Computed values

- Al18 Ga4 Mg2 Na2 Ni1 O41 Ti2 (C2/m): r²SCAN maximum atomic magnetic moment μ$_{max}$ 1.62 Bohr magnetons, spontaneous magnetization 0.00 T, magnetic energy difference ΔE = E$_{other}$ − E$_{FM}$ (lowest-energy other order) -9 meV per magnetic atom
- Co1 F6 Ra1 (R$\bar{3}$m): r2SCAN+U maximum atomic magnetic moment μ$_{max}$ 0.90 Bohr magnetons, spontaneous magnetization 0.00 T, magnetic energy difference ΔE = E$_{other}$ − E$_{FM}$ (lowest-energy other order) -1 meV per magnetic atom